Computed values

## CuTa2P3F3 (space group Cm)
PBE+D3(BJ) results
volume of the unit cell: 292.9 Å³
number of atoms in the cell: 18

## Al5N4Sb (space group R3m)
PET-MAD-S 1.6 (machine-learned potential) results
conventional cell volume (hexagonal axes, 30 atoms): 404.5 Å³

## ZrTcN3 (space group Cmcm)
r²SCAN results
conventional cell volume (20 atoms): 209.4 Å³

## orthorhombic InGaAsSb (space group Pmm2)
WC results
unit cell volume: 113.4 Å³
number of formula units Z: 1

## tetragonal Mg$_{4}$Rh$_{3}$Zn (space group I4/mmm)
r²SCAN results
conventional cell volume (16 atoms): 241.3 Å³

## tetragonal BaPd$_{2}$Cd$_{2}$ (space group I4/mmm)
r²SCAN results
cell volume (Z = 2): 240.4 Å³

## tetragonal RbCuSi$_{2}$ (space group P4$_{2}$/mmc)
GGA-PBEsol results
remark: doubtful: two programs disagree under PBEsol
unit-cell volume (8 atoms): 305.3 Å³

## Ag2BeSiSe4 (space group I-4, #82)
LAK results
cell volume V: 375.5 Å³
number of atoms in the cell: 16

## trigonal Cd$_{2}$Hg$_{4}$S$_{3}$Se$_{3}$ (space group P3m1)
GGA-PBEsol results
unit cell volume: 323.8 Å³
number of formula units Z: 1
volume per atom: 26.98 Å³

## NiC3P4 (space group I-42m)
LDA results
cell volume (Z = 2): 178.0 Å³

## orthorhombic AuGaSe$_{2}$ (space group Pna2$_{1}$)
r²SCAN results
unit cell volume (16 atoms): 403.4 Å³

## SrY3Mg4 (space group P4/mmm)
mBEEF results
conventional cell volume (8 atoms): 236.2 Å³

## TbBiV2O8 (space group I-4m2)
r²SCANh results
unit-cell volume: 330.5 Å³
number of atoms in the cell: 24
volume per atom: 13.77 Å³

## rhombohedral AcAuO$_{2}$ (space group R$\bar{3}$m)
r²SCANh results
cell volume (hexagonal axes, Z = 3): 253.0 Å³

## orthorhombic W$_{2}$AgPt (space group Pmm2)
PET-OMAD-S (machine-learned potential) results
unit-cell volume (4 atoms): 61.67 Å³

## Cu4SiGeTe6 (space group Cm)
MACE-MPA-0 (machine-learned potential) results
unit-cell volume (24 atoms): 654.9 Å³

## cubic Co$_{4}$SnGe$_{7}$ (space group P$\bar{4}$3m)
LDA results
unit-cell volume: 178.8 Å³
number of formula units Z: 1

## orthorhombic Mg$_{3}$InSc$_{4}$Ni$_{2}$ (space group Amm2)
r²SCAN results
unit cell volume: 396.5 Å³
number of formula units Z: 2

## cubic potassium bromide (space group Pm$\bar{3}$m)
GGA-PBEsol results
cell volume (Z = 1): 60.81 Å³
volume per atom: 30.40 Å³

## tetragonal Co$_{4}$Ni$_{8}$Zn$_{3}$Ga (space group P4/mmm)
r²SCAN results
cell volume V: 178.4 Å³
number of formula units Z: 1

## triclinic Sc$_{5}$Ni (space group P$\bar{1}$)
SevenNet-0 (machine-learned potential) results
unit-cell volume: 130.5 Å³
number of formula units Z: 1

## orthorhombic PbAl$_{2}$Se$_{2}$S$_{2}$ (space group Cccm)
r²SCAN+rVV10 results
unit cell volume: 687.4 Å³
number of formula units Z: 4

## monoclinic ZnN$_{2}$H$_{4}$Te (space group P2$_{1}$)
r²SCAN+rVV10 results
unit-cell volume (Z = 2): 204.3 Å³

## L10 FePt (space group P4/mmm)
HSEsol results
cell volume (2 atoms): 27.48 Å³

## In2PAs (space group P3m1)
GFN1-xTB (tight binding) results
unit cell volume: 327.2 Å³
number of formula units Z: 3

## tetragonal Ba$_{2}$OTe (space group P4/nmm)
r²SCAN results
volume of the unit cell (Z = 2): 258.5 Å³

## SrFe2O4 (space group P21)
r²SCAN+U results
unit cell volume (28 atoms): 416.1 Å³
volume per atom: 14.86 Å³

## rhombohedral Zn$_{2}$SnSiO$_{6}$ (space group R3)
r²SCAN+rVV10 results
unit cell volume (hexagonal axes): 291.8 Å³
number of formula units Z: 3

## cubic Hf$_{3}$NbC$_{4}$ (space group Pm$\bar{3}$m)
GGA-PBEsol results
unit cell volume (8 atoms): 94.92 Å³
volume per atom: 11.87 Å³

## rhombohedral bismuth trioxide (space group R3)
r²SCAN results
cell volume (hexagonal axes, 30 atoms): 626.1 Å³

## cubic MgCd$_{3}$S$_{4}$ (space group P$\bar{4}$3m)
r²SCAN results
conventional cell volume: 196.8 Å³
number of formula units Z: 1

## orthorhombic NiCuAl (space group Imma)
GGA-PBEsol results
unit cell volume (Z = 4): 147.9 Å³